Calculated properties

Rh2Co4AlGa5 (space group I4/mmm) / PBEsol+SOC / mean density of states in a window of roughly ±0.4 eV centred on E_F 0.480 states/eV per atom / largest atomic spin magnetic moment 0.234 Bohr magnetons / maximum absolute local orbital moment 0.013 Bohr magnetons
AuBiCu2Se4 (space group I-42m) / r2SCAN meta-GGA / mean density of states in a window of roughly ±0.4 eV centred on E_F 0.593 states/eV per atom / frequency of the highest optical mode at Γ in the computed cell 192.1 cm-1
GaRu5Zr4 (space group P4/mmm), neutral V_Ru (site 3 of 3), 40-atom cell / r2SCAN+SOC / mean density of states in a window of roughly ±0.4 eV centred on E_F 0.274 states/eV per atom
Hg3SnPb2As3Sb3 (space group Cm) / r2SCAN+SOC / mean density of states in a window of roughly ±0.4 eV centred on E_F 0.153 states/eV per atom